We ran r2SCAN meta-GGA on Sr₃LaTa₂Fe₂O₁₂ (space group No. 1) (ferromagnetic order) and found that its ΔHf is -3.00 eV/atom. We ran mBEEF on LiScPdGe (space group No. 93) (remark: doubtful: it includes the strain energy of another functional's geometry) and found that its ΔHf is -0.55 eV/atom. When In2GaPSb2 (space group P-4m2) is calculated with AM05, the ΔHf is -0.12 eV/atom. When Ti₄V₂Si₃C₃ (space group No. 15) is calculated with r2SCAN meta-GGA, the ΔHf is -0.79 eV/atom. We ran OFR2 on CrAs₂ (space group No. 36) and found that its ΔHf is -0.08 eV/atom. We ran r2SCAN meta-GGA on IrCu4Al5 (space group P4/mmm) and found that its ΔHf is -0.36 eV/atom. When ordered MnBr₀.₅Cl₁.₅ (space group No. 12) is calculated with r2SCAN+U+rVV10, the ΔHf is -1.54 eV/atom. When BaHgSe₂ (space group No. 26) is calculated with HSE06+D3, the ΔHf is -1.38 eV/atom. When SrAmHfTiO₆ (space group No. 216) is calculated with r2SCAN+U, the ΔHf is -3.49 eV/atom. When L12 Pd₃Cu is calculated with HSE06 hybrid DFT, the ΔHf is -0.13 eV/atom. We ran TPSS on YPd2 (space group Fd-3m) and found that its ΔHf is -0.79 eV/atom. We ran r2SCAN meta-GGA on Al4N3As (space group Pmm2) and found that its ΔHf is -1.09 eV/atom.